Computed values

compound, space group, functional, result
RbTl3Br4 (rubidium thallium bromide), Im-3m, r2SCAN+rVV10, unit cell volume (16 atoms) 502.1 Å³
ThCr2Si2-type Rh2BaAs2, I4/mmm, r2SCAN, unit cell volume 214.1 Å³; number of formula units Z 2